Formula	Space group	Method	Result
cubic BaO₃Ti	-	r²SCAN	volume of the unit cell (Z = 1) 64.26 Å³; volume per atom 12.85 Å³
HfNaNbO₆Pb	F-43m, #216	SevenNet-l3i5+D3(BJ) (machine-learned potential)	volume of the unit cell (Z = 4) 537.6 Å³; volume per atom 13.44 Å³
Al₂InP₂Sb	Imm2, #44	PET-OMat-S (machine-learned potential)	volume of the unit cell (Z = 2) 304.4 Å³
BCIn₂Ni₂Rh₄	I4/mmm, #139	PET-OMat-S (machine-learned potential)	volume of the unit cell (Z = 2) 266.4 Å³; volume per atom 13.32 Å³